Calculated properties

Compound & Space group & Functional & Volume of the conventional unit cell [Å³] & Number of atoms in the cell \\
\hline
ruthenium dioxide & #136 & MACE-MPA-0 (machine-learned potential) & 65.84 & 6 \\